Hg₅ZnS₃Se₃ (P3m1), P dopant on a Se site (P(Se)) (site 1 of 3), 1 out of 9; MACE-MPA-0+D3(BJ) (machine-learned potential); substitutional energy 0.94 eV
LaRhSb₂ (C2/m), Ni dopant on a Rh site (Ni(Rh)), 1 out of 8; SevenNet-l3i5 (machine-learned potential); substitutional energy 0.45 eV
Ag₃Cu₂Al₂ (R3m), Fe dopant on a Cu site (Fe(Cu)) (next to 6 Ag and 6 Cu), 1 out of 8; PBEsol; substitutional energy 1.06 eV
Hf₅RuZn₄ (P4/mmm), Ti dopant on a Hf site (Ti(Hf)) (site 1 of 3), 1 out of 20; r2SCAN; substitutional energy 0.04 eV
V₄GaC₂ (Cmcm), In dopant on a Ga site (In(Ga)), 1 out of 6; optPBE-vdW (remark: doubtful: it includes the strain energy of another functional's geometry); substitutional energy 1.57 eV
AuCu (Pmma), Ga dopant on an Au site (Ga(Au)), 1 out of 16; r2SCAN; substitutional energy -0.15 eV
Mg₂Cd₄Se₃Te₃ (Cm), Zn dopant on a Mg site (Zn(Mg)) (next to 3 Se and 1 Te), 1 out of 6; mBEEF (remark: doubtful: it includes the strain energy of another functional's geometry); substitutional energy 1.51 eV
Sc₂Rh₅B₂Ge (P4/mbm), Ta dopant on a Sc site (Ta(Sc)), 1 out of 8; rev-vdW-DF2 (remark: doubtful: it includes the strain energy of another functional's geometry); substitutional energy 1.82 eV
BaP3 (C2/m), Sn substituting for P (3-fold site), 1 in 24; r2SCAN+rVV10; substitutional energy 1.23 eV
BaYAgTe₃ (Cmcm), Sb dopant on a Te site (Sb(Te)) (3-fold site), 1 out of 18; PBEsol (remark: doubtful); substitutional energy 1.66 eV
Zr2FeAl3 (R-3m), Ta substituting for Zr, 1 in 8; SevenNet-l3i5 (machine-learned potential); substitutional energy 0.49 eV
Nb₁₃Rh₃ (Amm2), Ag dopant on a Rh site (Ag(Rh)) (next to 12 Nb and 2 Rh), 1 out of 6; BLYP (remark: doubtful: it includes the strain energy of another functional's geometry); substitutional energy 1.69 eV